Formula & Space group & System & Method & Result \\
\hline
B3 MgSe & - & Se_i center & r²SCAN+rVV10 with HSE06 band edges & emission width at 300 K (electron capture at charge +1) 0.37 eV \\
orthorhombic Hf3Pt2Si3 & Cmcm & - & r²SCAN & unscreened plasma energy of free electrons 3.41 eV; least unscreened plasma energy over polarisations 2.91 eV; lowest plasmon 19.47 eV; sunlight absorbed by an opaque piece 49 %; daylight through a 10 nm film 25 %; width of hyperbolic range 0.00 eV \\
Ni(PF6)2 & P-1 & - & r²SCAN+U+rVV10 & hole mass (at 17° from the normal to the ac plane) 9.1 m_e; hole mass (along a) 16 m_e \\
orthorhombic PdPtS2 & Pmna & - & r²SCAN & rms displacement along one axis at 298 K (Pd) 0.084 Å; rms displacement along one axis at 298 K (Pt) 0.077 Å; rms displacement along one axis at 298 K (S) 0.078 Å \\
tetragonal Ga2SeSi & I-42d & - & LDA & lowest optical phonon at the zone centre (negative if imaginary) 67.64 cm⁻¹ \\
monoclinic Cl2INa & C2/c & biaxially strained by -1% in the (001) plane & HSE & volume 31.7 Å³ per atom \\
Sc2Rh2Ga3Al & Cm & - & r²SCAN & resistivity times mean free path along worst axis 13.5 ×10⁻¹⁶ Ω m² \\
orthorhombic Ga3Mg8Zn2 & Cmmm & - & r²SCAN & reflectance (450 nm) 72 %; reflectance (550 nm) 69 %; reflectance (633 nm) 72 %; reflectance (650 nm) 72 % \\
La2Au4ZnSi3 & P-4m2 & - & r²SCAN & electrons per atom (filled shells, La 5d) 2.3; band centre from the Fermi level (filled shells, La 5d) -2.70 eV; electrons per atom (filled shells, La 4f) 0.2; band centre from the Fermi level (filled shells, La 4f) -2.10 eV; electrons per atom (filled shells, Au 5d) 9.5; band centre from the Fermi level (filled shells, Au 5d) -5.54 eV \\
RbKC2 & P-1 & - & PBEsol+D3 & computed band gap 3.48 eV \\
BiSb3Se6 & P21/m & Pb on Bi's site, in the growth that favours it most & r²SCAN+rVV10 with HSE06 band edges & formation energy with Fermi level at valence band top (charge +1) 0.46 eV; formation energy with Fermi level at valence band top (charge 0) 0.16 eV; formation energy with Fermi level at valence band top (charge -1) 0.16 eV \\
AlB2-type B2Sc & P6/mmm & - & r²SCAN, harmonic & top of the phonon spectrum by r2SCAN 799 cm⁻¹; lowest phonon among the waves that double the cell (negative if imaginary) by r2SCAN 259 cm⁻¹; ratio of the lowest phonon gap's upper edge to its lower (1 if there is no gap) by r2SCAN 1; harmonic heat capacity per volume at 298 K by r2SCAN 2.639 MJ/(m³·K) \\